Simulation summary

Crystal  Space group  Method  Result
GdHO₈W₂  Pc, monoclinic  r2SCAN+U  cell volume 305.0 Å³; number of formula units Z 2
MgPt₂SrZn  I4̄m2, tetragonal  r2SCAN  cell volume (10 atoms) 204.7 Å³
HgTe  F-43m  PBEsol  cell volume (Z = 4) 275.8 Å³; volume per atom 34.48 Å³
TaNbC2  P-6m2  SCAN  cell volume 44.11 Å³; number of atoms in the cell 4
AgBiZn  C2/m, monoclinic  HSE06  cell volume 275.2 Å³; number of atoms in the cell 12; volume per atom 22.93 Å³
D022 titanium trialuminide  -  r2SCAN  cell volume 125.2 Å³; number of formula units Z 2; volume per atom 15.65 Å³
stannite copper cadmium germanium selenide  -  r2SCAN+rVV10  cell volume 364.0 Å³; number of atoms in the cell 16; volume per atom 22.75 Å³
AgMnSe₂  P3̄m1, trigonal  r2SCAN  cell volume (Z = 1) 81.22 Å³
ErPt₃  Pm3̄m, cubic  PET-OMat-S (machine-learned potential)  cell volume 68.76 Å³; number of formula units Z 1
CuVO3  C2/m  HSE06  cell volume (Z = 4) 284.0 Å³
F₆HfNb  Fm3̄m, cubic  r2SCAN  cell volume 594.9 Å³; number of formula units Z 4
FeGa₃O₆  P2₁/m, monoclinic  r2SCAN+U  cell volume (Z = 2) 214.2 Å³; volume per atom 10.71 Å³
Al₂Ga₃InN₆  P3m1, trigonal  PBEsol  cell volume (12 atoms) 140.5 Å³
face-centered cubic palladium  -  PBE  cell volume 61.40 Å³; number of atoms in the cell 4
Ba₂CoO₇Si₂  P4̄2₁m, tetragonal  r2SCAN+U  cell volume 367.7 Å³; number of atoms in the cell 24
AlCuGaLiS₄  I4̄, tetragonal  r2SCAN  cell volume (Z = 2) 304.8 Å³